r²SCAN gives RhSn4 (I41/acd) a reflectance at 450 nm of 64 %, a reflectance at 550 nm of 62 %, a reflectance at 633 nm of 61 % and a reflectance at 650 nm of 62 %.
r²SCAN predicts that TmNiB4 (Pbam) has a reflectance at 450 nm of 38 %, a reflectance at 550 nm of 37 %, a reflectance at 633 nm of 42 % and a reflectance at 650 nm of 42 %.
r²SCAN predicts that Y2Mg3Ni2 (Cmmm) has a reflectance at 450 nm of 61 %, a reflectance at 550 nm of 65 %, a reflectance at 633 nm of 65 % and a reflectance at 650 nm of 66 %.
r²SCAN predicts that NiY (Cmcm) has a reflectance at 450 nm of 56 %, a reflectance at 550 nm of 58 %, a reflectance at 633 nm of 61 % and a reflectance at 650 nm of 61 %.
r²SCAN gives As2AuSb (C2/m) a reflectance at 450 nm of 59 %, a reflectance at 550 nm of 62 %, a reflectance at 633 nm of 62 % and a reflectance at 650 nm of 63 %.
r²SCAN gives Mg3PtSc3Si2 (P-62m) a reflectance at 450 nm of 54 %, a reflectance at 550 nm of 49 %, a reflectance at 633 nm of 48 % and a reflectance at 650 nm of 51 %.
r²SCAN gives AlB4Cr (Immm) a reflectance at 450 nm of 42 %, a reflectance at 550 nm of 40 %, a reflectance at 633 nm of 40 % and a reflectance at 650 nm of 40 %.
r²SCAN gives As2C2Nb3V (P3m1) a reflectance at 450 nm of 45 %, a reflectance at 550 nm of 53 %, a reflectance at 633 nm of 56 % and a reflectance at 650 nm of 56 %.
r²SCAN predicts that Y3Cu3Al8 (Immm) has a reflectance at 450 nm of 57 %, a reflectance at 550 nm of 56 %, a reflectance at 633 nm of 57 % and a reflectance at 650 nm of 56 %.
r²SCAN predicts that Cu4O2P4Y3 (I4/mmm) has a reflectance at 450 nm of 47 %, a reflectance at 550 nm of 39 %, a reflectance at 633 nm of 35 % and a reflectance at 650 nm of 35 %.
r²SCAN gives Ag2CuMg5 (Pbam) a reflectance at 450 nm of 79 %, a reflectance at 550 nm of 82 %, a reflectance at 633 nm of 83 % and a reflectance at 650 nm of 83 %.
r²SCAN predicts that Cu6Pd3Pt2 (R-3m) has a reflectance at 450 nm of 59 %, a reflectance at 550 nm of 64 %, a reflectance at 633 nm of 68 % and a reflectance at 650 nm of 69 %.
r²SCAN predicts that Ti2IrPt5 (Pbam) has a reflectance at 450 nm of 67 %, a reflectance at 550 nm of 61 %, a reflectance at 633 nm of 61 % and a reflectance at 650 nm of 60 %.
r2SCAN+rVV10 gives La2P3Y (I4/mmm) a reflectance at 450 nm of 33 %, a reflectance at 550 nm of 32 %, a reflectance at 633 nm of 34 % and a reflectance at 650 nm of 34 %.
r²SCAN gives AgAu4Zn2 (I4/mmm) a reflectance at 450 nm of 61 %, a reflectance at 550 nm of 71 %, a reflectance at 633 nm of 81 % and a reflectance at 650 nm of 81 %.
r²SCAN predicts that As4P3SY8 (R-3m) has a reflectance at 450 nm of 34 %, a reflectance at 550 nm of 35 %, a reflectance at 633 nm of 36 % and a reflectance at 650 nm of 36 %.
r²SCAN gives AlAu4Zn5 (C2/m) a reflectance at 450 nm of 73 %, a reflectance at 550 nm of 75 %, a reflectance at 633 nm of 78 % and a reflectance at 650 nm of 79 %.
r²SCAN gives BaGa3 (P63/mmc) a reflectance at 450 nm of 56 %, a reflectance at 550 nm of 56 %, a reflectance at 633 nm of 54 % and a reflectance at 650 nm of 55 %.
r²SCAN predicts that Ge3Hf3Nb2 (P63/mcm) has a reflectance at 450 nm of 48 %, a reflectance at 550 nm of 55 %, a reflectance at 633 nm of 54 % and a reflectance at 650 nm of 54 %.
r²SCAN predicts that Cu4Y3Zn2 (Amm2) has a reflectance at 450 nm of 53 %, a reflectance at 550 nm of 52 %, a reflectance at 633 nm of 48 % and a reflectance at 650 nm of 49 %.
r²SCAN predicts that Co3Ti4V (Pmmm) has a reflectance at 450 nm of 55 %, a reflectance at 550 nm of 52 %, a reflectance at 633 nm of 51 % and a reflectance at 650 nm of 51 %.
r²SCAN predicts that Ag6GaSb (P4/mmm) has a reflectance at 450 nm of 63 %, a reflectance at 550 nm of 59 %, a reflectance at 633 nm of 67 % and a reflectance at 650 nm of 69 %.
r²SCAN predicts that Cu8InMg3 (R3m) has a reflectance at 450 nm of 62 %, a reflectance at 550 nm of 69 %, a reflectance at 633 nm of 69 % and a reflectance at 650 nm of 68 %.
r²SCAN gives CaCoGa6 (P4/mmm) a reflectance at 450 nm of 54 %, a reflectance at 550 nm of 57 %, a reflectance at 633 nm of 53 % and a reflectance at 650 nm of 51 %.